Compound  Space group  Case  Functional  Remark  Result
Fe2 S1 Sb2 Se1  P$\bar{1}$  -  PBEsol  -  average electron effective mass 0.96 m0
MoCr2Si6  C222  -  r²SCAN+SOC  -  spin-orbit-induced spin splitting in the valence band 0.00 meV; SOC-induced conduction-band spin splitting 0.00 meV; conduction-band spin-splitting constant α 0.06 eV Å
B1 P1 Si2  I$\bar{4}$2d  at T = 600 K  r2SCAN  -  phonon frequency below which 50% of the heat is carried for a grain size of 100 nm 174 1/cm; phonon frequency below which 90% of the heat is carried for a grain size of 100 nm 348 1/cm
Au1 Ga1 Y2  P2$_1$/m  -  r2SCAN  -  ω$_p$ 2.33 eV; root mean square (RMS) electron velocity on the Fermi surface 3.57 ×10⁵ m/s; interconnect figure of merit ρλ 36.0 ×10⁻¹⁶ Ω m²; ω$_p$,min 1.27 eV; highest plasma frequency ω$_p$ in any direction 2.94 eV; ρλ product along the best axis 24.3 ×10⁻¹⁶ Ω m²
CsLaCdTe3  Cmcm  -  r²SCAN+rVV10  -  computed direct band gap deformation potential ∂E$_g$,dir/∂ln V 0.22 eV; bulk modulus −V(∂P/∂V) 18.5 GPa
In1 S2 Te1  R$\bar{3}$m  -  r²SCAN+rVV10  -  In 5s contribution to N(E$_F$) in states per eV per In atom 0.018; In 5p contribution to N(E$_F$) in states per eV per In atom 0.026; Te 5s contribution to N(E$_F$) in states per eV per Te atom 0.003; Te 5p contribution to N(E$_F$) in states per eV per Te atom 1.13; S 3p contribution to N(E$_F$) in states per eV per S atom 0.060
La1 Pt2 Sb1 Sn1  P4/nmm  -  r2SCAN  -  absorption cross section per unit volume of a small sphere in water from 400 to 700 nm 18 μm²/μm³; absorption cross section per unit volume of a small sphere in water from 700 to 1350 nm 8.2 μm²/μm³
Sc6Zr2Ag  P-62m  -  r2SCAN  -  volume per atom 23.3 Å3/atom
As1 Ba2 Sb2 Sn2  C2/m  -  r²SCAN+rVV10  -  minimum Sn–As interatomic distance 2.69 angstrom; minimum Sn–Sb interatomic distance 2.90 angstrom; minimum Ba–As interatomic distance 3.30 angstrom
Al6P5As  Pmm2  -  GFN1-xTB (tight binding)  without LO-TO splitting  ω$_{max}$(Γ) 417 1/cm
Ag2GeS3  Cmc21  holes  HSE06+SOC  -  Seebeck coefficient at 300 K and a carrier concentration of 1e+18 cm⁻³ 558 uV/K; Seebeck coefficient at 300 K and a carrier concentration of 1e+19 cm⁻³ 360 uV/K; Seebeck coefficient at 300 K and a carrier concentration of 1e+20 cm⁻³ 170 uV/K; Seebeck coefficient at 300 K and a carrier concentration of 1e+21 cm⁻³ 58 uV/K
Cs2HAsO4·2H2O  P21/c  -  r2SCAN  -  square root of the per-axis mean-square displacement (MSD) of Cs at 0 K 0.051 angstrom; square root of the per-axis mean-square displacement (MSD) of H at 0 K 0.134 angstrom; square root of the per-axis mean-square displacement (MSD) of As at 0 K 0.045 angstrom; square root of the per-axis mean-square displacement (MSD) of O at 0 K 0.078 angstrom